Calculated properties

Q: What does SCAN give for MnPTe3 (C2/m, no. 12)?
A: The net moment is 0.00 μB/formula unit.

Task: estimate the DFT-PBE result for Mn5NiP4 (Cmc21, no. 36) (remark: another spin order may be lower).
Answer: net moment 7.8 μB/formula unit

Task: estimate the hybrid DFT (HSE06) result for NpRh3 (R-3m, no. 166) (remark: another spin order may be lower).
Answer: net moment 3.14 μB/formula unit

Q: What does DFT (r2SCAN) give for Mg4V7Tc5O24 (R3, no. 146)?
A: The net moment is 0.00 μB/formula unit.

Q: What does DFT (r2SCAN) give for Ba3Co4Sn16 (I4/mmm, no. 139)?
A: The net moment is 1.10 μB/formula unit.

Q: What does DFT (r2SCAN) give for LiPt4Cu7 (P2/m, no. 10)?
A: The net moment is 0.00 μB/formula unit.

Q: What does DFT (r2SCAN) give for NaTiCl5 (P1)?
A: The net moment is 0.00 μB/formula unit.

Q: What does DFT-PBE give for La2FeScO6 (R-3, no. 148) (remark: not the ground state)?
A: The net moment is 5.0 μB/formula unit.

Q: What does DFT (r2SCAN) give for AlTa2O6 (P42/mnm, no. 136)?
A: The net moment is 0.00 μB/formula unit.

Q: What does DFT (r2SCAN) give for ScMo2B6 (R-3m, no. 166)?
A: The net moment is 0.00 μB/formula unit.

Task: estimate the DFT (r2SCAN) result for GdNiAl (P-62m, no. 189).
Answer: net moment 7.40 μB/formula unit

Q: What does r2SCAN+rVV10 give for AgPbBiTe3 (Imm2, no. 44)?
A: The net moment is 0.00 μB/formula unit.

Task: estimate the DFT (r2SCAN) result for YAg3PdO4 (P3).
Answer: net moment 0.00 μB/formula unit

Q: What does DFT (r2SCAN) give for SmMn2Sn2 (I4/mmm, no. 139) (remark: not the ground state)?
A: The net moment is 13.80 μB/formula unit.

Q: What does DFT (r2SCAN) give for Pr5Fe2B6 (R-3m, no. 166) (remark: 4f moments left out)?
A: The net moment is 0.00 μB/formula unit.

Q: What does DFT (LDA) give for HfVS2Te2 (P2/m) (remark: another spin order may be lower)?
A: The net moment is 1.12 μB/formula unit.

Task: estimate the DFT-PBE result for Ti7Mo2Al5 (R-3m).
Answer: net moment 0.00 μB/formula unit

Q: What does r2SCAN+rVV10 give for CsNi2As2 (I4/mmm)?
A: The net moment is 0.00 μB/formula unit.

Q: What does optB88-vdW give for Fe4Co5 (I4/mmm, no. 139)?
A: The net moment is 19.01 μB/formula unit.

Q: What does DFT (r2SCAN) give for LaHf2N3 (P-3m1, no. 164)?
A: The net moment is 0.00 μB/formula unit.

Task: estimate the r2SCAN+SOC result for MgHg2MnTe4 (P-4m2, no. 115) (remark: not the ground state).
Answer: net moment 5.00 μB/formula unit

Task: estimate the DFT (r2SCAN) result for Hf4Rh3Pt9 (Pm-3m).
Answer: net moment 0.00 μB/formula unit

Q: What does DFT (r2SCAN) give for Ba2Pd17 (R-3m)?
A: The net moment is 0.00 μB/formula unit.

Q: What does DFT (LDA) give for MnIn12 (Im-3, no. 204) (remark: other calculations of this phase find no net moment)?
A: The net moment is 3.49 μB/formula unit.